- CaCd2ZnSe4 (space group I-4): r2SCAN+rVV10 cell volume (Z = 2) 451.7 Å³
- CdHg2SeTe2 (space group I-4m2): GGA-PBEsol conventional cell volume (12 atoms) 390.8 Å³